Simulation summary

KSeCN (P2$_1$/c) | r2SCAN, of the electrons alone, at long wavelengths | optical birefringence: 0.187 | refr. index: 1.674
ThC$_2$N$_4$ (I4/mmm) | r2SCAN, of the electrons alone | optical birefringence: 0.728 | refr. index: 2.160
TeO$_2$ (Fdd2) | HSE06, of the electrons alone, at long wavelengths | optical birefringence: 0.425 | refr. index: 2.012 [lab value: TeO2 (paratellurite, P41212): refractive index 2.41 (single crystal); TeO2 (tellurite, Pbca): size of the birefringence 0.35 (single crystal, at 671 nm)]
francium lanthanum oxide FrLaO$_2$ (R3m) | HSE06, of the electrons alone, at long wavelengths | optical birefringence: 0.051 | refr. index: 1.958
RbSbP$_2$S$_6$ (P2$_1$) | r2SCAN, of the electrons alone, at long wavelengths | optical birefringence: 0.368 | refr. index: 2.360
InCN$_2$F (Pmmm) | HSE06, of the electrons alone, at long wavelengths | optical birefringence: 0.582 | refr. index: 1.756
thallium silver selenide TlAgSe (Pnma) | r2SCAN, of the electrons alone, at long wavelengths | optical birefringence: 0.269 | refr. index: 3.685
KAsF6 (F-43m) | r2SCAN, of the electrons alone, at long wavelengths | optical birefringence: 0.000 | refr. index: 1.341
thenardite (Na$_2$SO$_4$) | r2SCAN, of the electrons alone, at long wavelengths | optical birefringence: 0.015 | refr. index: 1.486 [lab value: size of the birefringence 0.013 (thenardite), refractive index 1.484 (orthorhombic)]
Cs2NaGaP2 (Ibam) | r2SCAN, of the electrons alone, at long wavelengths | optical birefringence: 0.366 | refr. index: 2.477
potassium scandium chloride K$_3$ScCl$_6$ (P2$_1$/c) | r2SCAN, of the electrons alone, at long wavelengths | optical birefringence: 0.017 | refr. index: 1.643
lithium lead oxide Li$_2$PbO$_3$ (C2/c) | HSE06, of the electrons alone, at long wavelengths | optical birefringence: 0.149 | refr. index: 2.088
AcTeBr (Pmmn) | r2SCAN, of the electrons alone | optical birefringence: 0.370 | refr. index: 2.200
lithium calcium lanthanum chloride LiCaLaCl$_6$ (P3) | r2SCAN, of the electrons alone, at long wavelengths | optical birefringence: 0.026 | refr. index: 1.859
mercury vanadium oxide HgV$_2$O$_6$ (C2/m) | r2SCAN, of the electrons alone | optical birefringence: 0.191 | refr. index: 2.391
BiSbS2I2 (Pmn21) | r2SCAN, of the electrons alone | optical birefringence: 0.791 | refr. index: 2.979